Simulation summary

| crystal | symmetry | system | theory | perpendicular strain ε_⊥ along the (110) normal [%] |
|---|---|---|---|---|
| tetragonal Pb₂RuTaO₆ | P4/mmm | (110) biaxial strain, ε = +2% | r2SCAN | -1.853 |